When RbGaH2 in Cmcm is calculated with HSE06, the unit cell volume (Z = 4) is 327.4 Å³. When ScTe5 in Cmcm is calculated with vdW-DF-cx, the cell volume V is 772.6 Å³ and the number of atoms in the cell is 24. We ran r2SCAN+U on LiBa4Np3O12 in R-3 and found that its unit cell volume (hexagonal axes, Z = 3) is 982.8 Å³. When BaSrCd2As4O14 in P1 is calculated with PBEsol, the unit cell volume is 312.2 Å³ and the number of atoms in the cell is 22.